Calculated properties

formula & space group & theory & cell volume (Z = 4) [Å³] \\
\hline
cadmium diarsenide (CdAs2) & Pna21 & GGA-PBEsol & 324.3 \\